First-principles data

Calculations on AgZnGa4 (P2/c) with r2SCAN meta-GGA yield a plasma frequency of 7.30 eV, a rms Fermi velocity of 10.3 ×10⁵ m/s, a resistivity times mean free path of 10.4 ×10⁻¹⁶ Ω m², a lowest plasma frequency of 6.29 eV, a highest plasma frequency of 8.17 eV and a resistivity times mean free path along best axis of 8.82 ×10⁻¹⁶ Ω m².